First-principles data

3R-tungsten disulfide in R3m (+2.25% shear strain between [11-20] and [0001]) was studied in rVV10, where its lowest optical phonon at the zone centre (negative if imaginary) equals 279.6 cm⁻¹.

YMoN3 in Pmc2_1 was studied in PET-OMat-S+D3(BJ) (machine-learned potential), where its lowest optical phonon at the zone centre (negative if imaginary) equals 84.26 cm⁻¹.

Within PET-MAD-S 1.6+D3(BJ) (machine-learned potential), Fr4ZnSb2 in R-3m is found to have a lowest optical phonon at the zone centre (negative if imaginary) of 26.74 cm⁻¹.

Within DFT-r2SCAN, Pd2Pt2Cu in Immm is found to have an interband ε2 (3 eV) of 11 and an interband ε2 (5 eV) of 4.6.

Within DFT-r2SCAN, FeCo5 in Cmmm is found to have a field gradient Vzz (Fe) of -0.24 ×10²¹ V/m² and a field gradient's asymmetry (Fe) of 0.16.

Y3NiB7 in Cmcm was studied in DFT-r2SCAN, where its plasma frequency equals 2.58 eV, its rms Fermi velocity equals 2.97 ×10⁵ m/s, its resistivity times mean free path equals 23.3 ×10⁻¹⁶ Ω m², its lowest plasma frequency equals 1.81 eV, its highest plasma frequency equals 3.49 eV and its resistivity times mean free path along best axis equals 13.6 ×10⁻¹⁶ Ω m².

cobalt phosphosulfide in Pbca (at 300 K) was studied in DFT-r2SCAN, where its lattice thermal conductivity equals 39 W/(m K), its isotopically pure lattice thermal conductivity equals 40 W/(m K), its lattice thermal conductivity in 100 nm grains equals 21 W/(m K), its lattice thermal diffusivity equals 16 mm²/s, its isochoric heat capacity equals 2.53 MJ/(m³ K) and its heat capacity weighted anharmonic linewidth percent of frequency equals 0.16.

BaMn2Pb2 in I4/mmm was studied in vdW-DF-cx, where its density of states within about 0.2 eV of the Fermi level equals 0.409 states/eV per atom and its largest spin moment on one atom equals 3.622 μB.

the tungsten disilicide (001)/calcium oxide (100) interface was studied in r2SCAN+rVV10, where its shortest distance across equals 1.70 Å and its interface dipole equals 2.77 eV.

Within DFT-r2SCAN, Ce2Rh2Ga in P-1 is found to have a largest spin moment within a sphere of 0.87 μB and a best other order less best altermagnet of -8.7 meV per magnetic atom.

Within DFT-r2SCAN, LiTl5O8 in F-43m (remark: without scattering by electrons) is found to have a lattice thermal conductivity along a at 300 K by the Boltzmann equation in r2SCAN of 3.12 W/(m K), a lattice thermal conductivity along b at 300 K by the Boltzmann equation in r2SCAN of 3.12 W/(m K), a lattice thermal conductivity along c at 300 K by the Boltzmann equation in r2SCAN of 3.12 W/(m K), a mean lattice thermal conductivity with one isotope of each element at 300 K by the Boltzmann equation in r2SCAN of 3.12 W/(m K) and a lattice thermal conductivity in its best direction at 300 K by the Boltzmann equation in r2SCAN of 3.12 W/(m K).

Within DD-RSH-CAM, Cs2SrCaBr6 in Fm-3m is found to have a computed band gap of 7.1 eV.

Sc2TaC3 in C2/m was studied in DFT-r2SCAN, where its width of hyperbolic range equals 0.00 eV and its mean interband ε2 from 800 to 2500 nm equals 24.

Within DFT-r2SCAN, Nb3Ir2Pd in P4/mmm is found to have an elastic constant (C11) of 425 GPa, an elastic constant (C12) of 132 GPa, an elastic constant (C13) of 166 GPa, an elastic constant (C33) of 416 GPa, an elastic constant (C44) of 123 GPa and an elastic constant (C66) of 39.1 GPa.

Within r2SCAN+U, BaCaTiF7 in P21/c is found to have a volume of 15 Å³/atom.

Within DFT-PBEsol, HfNb3Rh12 in Im-3m is found to have a formation energy of -0.6 eV/atom.